DFT results

crystal & space group & system & theory & remark & result \\
\hline
Ba₂Nb₂O₇ & Cmc2₁ & O-site F, Wyck. 4a, frac. coords. 0 0.3 0.21 & r²SCAN with HSE06 band edges & - & E(+1/0) - E_VBM 3.45 eV; E_CBM - E(+1/0) 0.81 eV \\
Pb2ZrTiO6 & R3m & F on O's site, site 9b at 0.17 0.83 0.29 & hybrid DFT (HSE06) & further charges may be stable & E(+1/0) - E_VBM 3.10 eV; E_CBM - E(+1/0) 0.81 eV \\
β-Tl₂TeO₃ & - & native O interstitial & hybrid DFT (HSE06) & - & E(0/-1) - E_VBM 1.46 eV; E_CBM - E(0/-1) 1.63 eV; E(-1/-2) - E_VBM 1.60 eV; E_CBM - E(-1/-2) 1.50 eV \\
C-type Y₂O₃ & - & Y-site Al next to Y-site Si & DFT (r2SCAN) & some electrons of Al_Y–Si_Y(-2) may be the host's own & E(-1/-2) - E_VBM 4.60 eV \\
BiRuSe & P2₁/c & missing Se atom & DD-RSH-CAM & - & E(-1/-2) - E_VBM 0.41 eV; E_CBM - E(-1/-2) 0.42 eV \\
CdPdF6 & R-3 & Y on Cd's site & hybrid DFT (HSE06) & further charges may be stable & E(+1/0) - E_VBM 2.98 eV; E_CBM - E(+1/0) 1.10 eV \\
La₃NbO₄Se₂F₂ & Pnma & missing F atom, Wyckoff 4c, x = 0.06, y = 0.25, z = 0.83 & DD-RSH-CAM & further charges may be stable; By its imaginary polar vibration the perfect crystal would distort at 0 K, and these numbers are for the undistorted form & E(+1/0) - E_VBM 2.42 eV; E_CBM - E(+1/0) 0.84 eV \\
InN & - & In-site vanadium & hybrid DFT (HSE06) & further charges may be stable & E(+2/+1) - E_VBM 0.66 eV; E_CBM - E(+2/+1) 0.02 eV; E(+1/0) - E_VBM 0.67 eV; E_CBM - E(+1/0) 0.00 eV \\
Zn2GeSiN4 & P21 & Al on Si's site & r²SCAN with HSE06 band edges & further charges may be stable & E(0/-1) - E_VBM 0.69 eV; E_CBM - E(0/-1) 3.47 eV \\
Ca₂TiSnSi₂O₁₀ & P1̄ & Sn-site Cr & hybrid DFT (HSE06) & - & E(+1/0) - E_VBM 1.45 eV; E_CBM - E(+1/0) 3.59 eV; E(0/-1) - E_VBM 2.21 eV; E_CBM - E(0/-1) 2.84 eV \\
monoclinic HfO₂ & P2₁/c & Hf-site Cu & r²SCAN with HSE06 band edges & further charges may be stable & E(-1/-2) - E_VBM 1.88 eV; E_CBM - E(-1/-2) 3.81 eV; E(-2/-3) - E_VBM 4.06 eV; E_CBM - E(-2/-3) 1.63 eV \\
amorphous W₀.₂₅O₀.₇₅ & - & Cl interstitial defect, mean across sites & hybrid DFT (HSE06) & this method failed its lab check; a learned potential made the glass & E(+1/0) - E_VBM 2.72 eV; E_CBM - E(+1/0) 1.05 eV; E(0/-1) - E_VBM 1.36 eV; E_CBM - E(0/-1) 2.41 eV; E(+1/-1) - E_VBM 2.04 eV; E_CBM - E(+1/-1) 1.73 eV \\
Aurivillius-phase Bi₂W₂O₉ & Pbcn & Bi-site Pb & hybrid DFT (HSE06) & - & E(+1/-1) - E_VBM 1.11 eV; E_CBM - E(+1/-1) 2.45 eV \\
SrAu₂O₄ & I4₁/a & Au on the Sr site & hybrid DFT (HSE06) & - & E(+1/0) - E_VBM 0.63 eV; E_CBM - E(+1/0) 2.63 eV; E(0/-1) - E_VBM 1.88 eV; E_CBM - E(0/-1) 1.38 eV \\
HgCdTe₂ & P3m1 & H interstitial defect & hybrid DFT (HSE06) & - & E(+1/0) - E_VBM 0.61 eV; E_CBM - E(+1/0) 0.00 eV \\
Ca3Al2O6 & I4/mmm & La on Ca's site, site 4e at 0 0 0.18 & hybrid DFT (HSE06) & - & E(+1/0) - E_VBM 3.60 eV; E_CBM - E(+1/0) 0.60 eV; E(0/-1) - E_VBM 3.96 eV; E_CBM - E(0/-1) 0.24 eV \\
rock-salt SrTe & - & Te-site O & DD-RSH-CAM & further charges may be stable & E(+2/0) - E_VBM 0.30 eV; E_CBM - E(+2/0) 2.61 eV \\
cubic BaZrO₃ & Pm3̄m & native Zr interstitial & r²SCAN with HSE06 band edges & further charges may be stable & E(0/-1) - E_VBM 4.29 eV; E_CBM - E(0/-1) 0.40 eV; E(-1/-2) - E_VBM 4.62 eV \\
BaYCuSe₃ & Cmcm & Ba on the Y site & hybrid DFT (HSE06) & - & E(0/-1) - E_VBM 0.04 eV; E_CBM - E(0/-1) 1.74 eV \\
CuPdSbS₃ & P2₁2₁2₁ & Sb-site Te & hybrid DFT (HSE06) & - & E(+1/0) - E_VBM 0.95 eV; E_CBM - E(+1/0) 0.39 eV; E(0/-1) - E_VBM 0.95 eV; E_CBM - E(0/-1) 0.39 eV \\
LaSbS2Br2 & P21/c & N on S's site, site 4e at 0.16 0.67 0.8 & hybrid DFT (HSE06) & further charges may be stable & E(+1/-1) - E_VBM 0.74 eV; E_CBM - E(+1/-1) 2.25 eV \\
CaP₄O₁₁ & Cmce & H interstitial defect & r²SCAN with HSE06 band edges & - & E(+1/-1) - E_VBM 3.99 eV; E_CBM - E(+1/-1) 3.41 eV \\
3R-CuScO₂ & - & native O interstitial & hybrid DFT (HSE06) & - & E(+1/0) - E_VBM 0.81 eV; E_CBM - E(+1/0) 2.78 eV; E(0/-1) - E_VBM 1.69 eV; E_CBM - E(0/-1) 1.91 eV; E(-1/-2) - E_VBM 2.30 eV; E_CBM - E(-1/-2) 1.30 eV \\
Sr4BiI5 & C2/m & C on Bi's site & DD-RSH-CAM & further charges may be stable & E(0/-1) - E_VBM 1.14 eV; E_CBM - E(0/-1) 1.56 eV \\